Computed values

| Compound | Space group | Functional | Remark | Result |
|---|---|---|---|---|
| Zr2VSnSe8 | P-3m1 | DFT (r2SCAN) | another spin order may be lower | magnetic moment 1.13 μB per formula unit |
| Ag3In3Te4I4 | No. 81 | r2SCAN+rVV10 | - | magnetic moment 0.00 μB/formula unit |
| FePtNi6 | No. 123 | DFT-PBE | - | magnetic moment per formula unit 6.90 μB |
| Cs16Ag7Bi8GaBr48 | No. 148 | HSEsol | - | net magnetic moment 0.00 μB per formula unit |
| niobium trifluoride | No. 72 | DFT (r2SCAN) | - | net magnetic moment 0.00 μB/formula unit |
| Rh2Ga3 | No. 164 | DFT-PBE | - | magnetic moment per formula unit 0.00 μB |
| Tl2MoBr5I | I4mm | AM05 | another spin order may be lower | total magnetic moment 2.00 μB/formula unit |
| MgCd7O8 | No. 156 | DFT (r2SCAN) | - | magnetic moment 0.00 μB per formula unit |
| HfTiZr4Ga4 | No. 83 | DFT-PBEsol | another spin order may be lower | magnetic moment 1.27 μB/formula unit |
| BaLaV2O6 | No. 129 | r2SCAN+U | - | magnetic moment 0.00 μB/formula unit |
| SrCdAlF7 | No. 15 | DFT (r2SCAN) | - | net magnetic moment 0.00 μB per formula unit |
| sodium tetratellurite | No. 2 | DFT (r2SCAN) | - | total magnetization 0.00 μB per formula unit |
| Fe2BTe4O12 | No. 24 | r2SCAN+U | - | total magnetic moment per formula unit 0.00 μB |
| FeCo2B | Pnma | DFT (r2SCAN) | - | total spin moment 5.6 μB/formula unit |
| In2WN4 | I-42d | DFT (r2SCAN) | - | total spin moment 0.00 μB per formula unit |
| KAg2VCl6 | No. 146 | r2SCAN+U+rVV10 | - | net magnetic moment 2.0 μB/formula unit |
| PtAu | P63/mmc | DFT-PBEsol | - | net magnetic moment 0.00 μB per formula unit |
| Rb2Se2 | No. 189 | r2SCAN+rVV10 | - | total magnetic moment per formula unit 0.00 μ_B |
| Mn2CoIr6Ga2Ge | No. 71 | DFT (r2SCAN) | - | net magnetic moment 11.17 μB/formula unit |
| CaCoF6 | No. 166 | LDA+U | another spin order may be lower | magnetic moment per formula unit 5.04 μB |
| L21 Ni2NbAl | - | vdW-DF3-opt2 | - | total spin moment 0.00 μB/formula unit |
| Ni12Ag3Sn | No. 123 | optB88-vdW | another spin order may be lower | total magnetic moment per formula unit 4.19 μB |
| Fe4NiRh | No. 123 | DFT (r2SCAN) | - | total magnetic moment per formula unit 13.59 μB |
| Ni5Cu3 | R-3m | DFT (r2SCAN) | - | magnetic moment 2.68 μB/formula unit |
| Mg7Zr3As4Se6 | No. 166 | DFT (LDA) | - | magnetic moment 0.00 μB per formula unit |
| BaLuPt | P4/nmm | DFT (r2SCAN) | - | magnetic moment 0.00 μB/formula unit |
| Mn4Pt2Pd2CoNi3 | No. 107 | r2SCAN-L | another spin order may be lower | net magnetic moment 19.47 μB per formula unit |
| chromium tetraphosphide | No. 15 | PBE+U | in its own antiferromagnetic order | net magnetic moment 0.00 μB per formula unit |
| LuCuZnAsP | P3m1 | DFT (r2SCAN) | - | total magnetic moment 0.00 μB per formula unit |
| Ge12Sb | No. 12 | r2SCAN+rVV10 | - | total magnetic moment per formula unit 0.00 μB |
| FeCoPdNi | No. 47 | PW91 | another spin order may be lower | total spin moment per formula unit 5.69 μB |
| TcH3C2O2Cl2 | No. 2 | r2SCAN+rVV10 | - | total magnetization 0.00 μB per formula unit |